DFT results

compound & space group & functional & result \\
\hline
orthorhombic Ga2 In1 N4 Sc1 & Pmmm & DFT-PBE & cell volume V 89.79 Å³; number of atoms in the cell 8; volume per atom 11.22 Å³ \\
orthorhombic In8 S1 Se1 Te6 & Cmm2 & DFT-PBE & cell volume V 1043 Å³; number of formula units Z 2 \\
MnCo5 & C2/m & DFT-r2SCAN & cell volume V (Z = 2) 136.4 Å³ \\
orthorhombic B7 Mg1 & Imma & DFT-r2SCAN & cell volume V (Z = 8) 503.7 Å³ \\
rhombohedral ordered AlP$_{0.25}$Sb$_{0.75}$ & R3m & BLYP & cell volume V (hexagonal axes, 24 atoms) 704.4 Å³ \\
hexagonal N1 Sn1 Zr3 & P6$_3$/mmc & DFT-PBE & cell volume V (10 atoms) 186.9 Å³; volume per atom 18.69 Å³ \\
α-quartz SiO2 & P3121 & DFT-PBEsol & cell volume V 116.1 Å³; number of formula units Z 3 \\
triclinic C$_{16}$H$_{28}$N$_2$O$_{16}$S$_2$ & P$\bar{1}$ & r²SCAN+rVV10 & cell volume V (64 atoms) 567.0 Å³ \\
defect chalcopyrite ZnGa$_2$Se$_4$ & - & HSE06+D3 & cell volume V (14 atoms) 323.4 Å³; volume per atom 23.10 Å³ \\
cubic C3 Ge1 Sn4 & P$\bar{4}$3m & SevenNet-0 (machine-learned potential) & cell volume V (Z = 1) 150.3 Å³ \\
6H-ZnS & - & r²SCAN+D3(BJ) & cell volume V 231.3 Å³; number of atoms in the cell 12 \\
rhombohedral Be1 Hg1 Te4 Zn2 & R3m & DFT-PBEsol & cell volume V (hexagonal axes, 24 atoms) 672.7 Å³; volume per atom 28.03 Å³ \\